First-principles data

Mg3Sb2 (R-3c) was studied in r2SCAN+rVV10, where its avg. Bader vol. (Mg) equals 8.0 Å3 and its avg. Bader vol. (Sb) equals 56.0 Å3.

A neutral missing Si atom (site 5 of 6) in GeSi5 (R3) (48-atom cell, Si-rich) was studied in r2SCAN (remark: doubtful: it includes the strain energy of another functional's geometry), where its energy of formation equals 3.8 eV.